First-principles data

Compound  Functional  Remark  Result
Cu2As/GaN(10-10) Schottky contact  r2SCAN with HSE06 band edges  this method failed its lab check  φBn 1.10 eV; φBp 2.05 eV
a-Sr0.7Si0.3O1.3/4H-SiC interface  r2SCAN with hybrid band edges  a learned potential made the glass; this method failed a lab check: barrier for electrons  conduction-edge offset (insulator minus the semiconductor) 0.612 eV
Ag(001) on SrF2(111) (fluorite structure)  r2SCAN+rVV10 with HSE06 band edges  -  φBn 3.45 eV
fcc Pt(111) contact on monoclinic Cu2SiS3(010)  r2SCAN+rVV10 with HSE06 band edges  this method failed a lab check: a barrier's change between two metals on one substrate  φBn 1.42 eV; φBp 1.09 eV
phosphorene monolayer on a TiN(110) electrode  r2SCAN+rVV10 with HSE06 band edges  the sheet didn't stay whole; this method failed a lab check: a barrier's change between two contacts, against spectra  φBn 0.434 eV; φBp 1.083 eV
NiAl on Ge(110)  r2SCAN with HSE06 band edges  this method failed its lab check  φBn 0.44 eV; φBp 0.22 eV
ZrS2 monolayer on a Mo(111) electrode  r2SCAN+rVV10 with HSE06 band edges  the sheet didn't stay whole; this method failed a lab check: a barrier's change between two contacts, against spectra  φBn 0.535 eV; φBp 1.451 eV
fcc Pt(111) contact on orthorhombic KO(111)  r2SCAN+rVV10 with HSE06 band edges  this method failed a lab check: a barrier's change between two metals on one substrate  φBn 3.31 eV; φBp 0.931 eV
hexagonal Cr2AlC(10-10) contact on tetragonal AlGaAs2(100) [zincblende (110)]  r2SCAN+rVV10 with HSE06 band edges  this method failed a lab check: a barrier's change between two metals on one substrate  φBn 0.61 eV; φBp 1.14 eV
rock-salt InTe(110) contact on half-Heusler DyNiSb(110)  r2SCAN+rVV10 with HSE06 band edges  this method failed a lab check: a barrier's change between two metals on one substrate; 4f levels left out  φBn 0.07 eV; φBp 0.36 eV
W2B/4H-SiC(0001) Schottky contact  r2SCAN with HSE06 band edges  this method failed its lab check  φBn 1.36 eV; φBp 1.78 eV
rhombohedral Pt3Te4(0001) contact on orthorhombic LaYO3(110)  r2SCAN+rVV10 with HSE06 band edges  this method failed a lab check: a barrier's change between two metals on one substrate  φBn 4.11 eV; φBp 2.24 eV
orthorhombic Co2Si(100) contact on orthorhombic SrZnO2(100)  r2SCAN+rVV10 with HSE06 band edges  this method failed a lab check: a barrier's change between two metals on one substrate  φBn 1.48 eV; φBp 2.37 eV
ScPd2Ga/GaN(000-1) Schottky contact  r2SCAN with HSE06 band edges  this method failed its lab check  φBn 0.50 eV; φBp 2.65 eV
cubic FeNi3(110) contact on trigonal Te(10-10)  r2SCAN+rVV10 with HSE06 band edges  this method failed a lab check: a barrier's change between two metals on one substrate  φBn 0.29 eV; φBp 0.13 eV
film of Ni(001) on corundum-type In2O3(01−12)  r2SCAN+rVV10 with HSE06 band edges  -  φBn -0.109 eV